[DFT-r2SCAN] Ge₃SeTe₂ (P3̄m1): unit cell volume = 150.3 Å³, number of formula units Z = 1
[DFT-PBEsol] PdMn (R3̄m) (remark: not the ground state): unit cell volume (hexagonal axes) = 86.40 Å³, number of atoms in the cell = 6
[DFT-r2SCAN] HfIrPdGa (I-4m2): unit cell volume (Z = 2) = 126.0 Å³
[r2SCAN+rVV10] Mg₃As₂Cl₁₂ (P3): unit cell volume (17 atoms) = 438.6 Å³, volume per atom = 25.80 Å³